Computed values

rhombohedral KSe2Ti (space group R-3m) | DFT (r2SCAN) | volume: 24.1 Å³ per atom
CsCr2Br7 (space group Fdd2) | DFT-PBE | E_f: -0.98 eV atom⁻¹
NaFe2O3 (space group Cm) | r2SCAN+U | ρ_calc: 4.82 g/cm^3 | energy above the convex hull of competing phases: 52 meV/atom | total density of states (TDOS) at EF: 0.38 per eV per atom
cubic palladium ditelluride (space group Pa-3) | DFT-PBE | wavenumber of the lowest-lying optical phonon at the Brillouin zone centre (negative if imaginary): 57.68 1/cm
tetragonal CsHg2I5 (space group I4/mcm) | hybrid DFT (HSE06) | theoretical bandgap: 2.33 eV
cubic HfPt2Zn (space group Fm-3m) | DFT (r2SCAN) | ρ_calc: 16.15 g/cm^3 | cohesive energy (E_coh): 5.72 eV atom⁻¹ | total density of states (TDOS) at EF: 0.43 per eV per atom
tetragonal AlAsIn2Sb2 (space group I-4m2) | DFT-PBEsol | wavenumber of the lowest-lying optical phonon at the Brillouin zone centre (negative if imaginary): 45.26 1/cm
rhombohedral ordered Sc0.5In0.5N (space group R3m), at 5 GPa | DFT-PBEsol | wavenumber of the lowest-lying optical phonon at the Brillouin zone centre (negative if imaginary): 101.4 1/cm | average κL at room temperature: 60.79 W/(m K) | κph(300 K) perpendicular to the c axis: 72.69 W/(m K) | κL along the c axis at room temperature: 37.00 W/(m K) | average lattice thermal conductivity of the isotopically pure crystal at room temperature: 61.08 W/(m K)
rhombohedral IPSr2 (space group R-3m) | PET-OMAD-S (machine-learned potential) | E_f: -1.51 eV atom⁻¹
rhombohedral ClF3H3Rb (space group R3) | DFT (r2SCAN) | ρ_calc: 1.98 g/cm^3
InIr3S6 (space group Pc) | DFT (r2SCAN) | ρ_calc: 8.60 g/cm^3 | energy above the convex hull of competing phases: 62 meV/atom | cohesive energy (E_coh): 4.66 eV atom⁻¹
orthorhombic ordered Zr0.5Ti0.5Sn (space group Pmn21), -2.25% biaxial strain in the (010) plane | DFT-PBEsol (remark: doubtful) | DOS near EF (about ±0.2 eV): 0.382 states/eV per atom